Ni2Ga2Al (P-3m1)
functional: r²SCAN
volume of the conventional unit cell (5 atoms): 67.50 Å³

cubic potassium tantalum oxide (Pm-3m, No. 221)
functional: PBE
unit-cell volume (Z = 1): 65.24 Å³
volume per atom: 13.05 Å³

rhombohedral NbSiC2 (R3m, No. 160)
functional: r2SCAN+SOC
unit cell volume (hexagonal axes): 147.6 Å³
number of formula units Z: 3

Nb2Ga5Pd (C222)
functional: PBEsol
unit-cell volume: 248.0 Å³
number of atoms in the cell: 16

ZnInAlO4 (Imma)
functional: LDA
cell volume V: 303.4 Å³
number of atoms in the cell: 28

MnOSe (Pnma)
functional: r2SCAN+rVV10
unit cell volume (Z = 4): 187.4 Å³

tetragonal CuNiTi4 (P4/mmm, No. 123)
functional: HSE06
unit cell volume (Z = 1): 89.14 Å³

orthorhombic Sc3Se4 (Cmmm, No. 65)
functional: r²SCAN
unit cell volume: 318.6 Å³
number of atoms in the cell: 14

monoclinic Mo2WTe2O15 (Cc, No. 9)
functional: r²SCAN
conventional cell volume: 979.2 Å³
number of formula units Z: 4
volume per atom: 12.24 Å³

tetragonal Au2IBr (P4_2cm, No. 101)
functional: r2SCAN+rVV10
cell volume: 236.3 Å³
number of atoms in the cell: 8

orthorhombic CuPb2S3 (Immm, No. 71)
functional: HSE06
unit cell volume (12 atoms): 276.7 Å³

trigonal Cd2Co2Ge (P-3m1, No. 164)
functional: PBEsol
conventional cell volume: 77.28 Å³
number of atoms in the cell: 5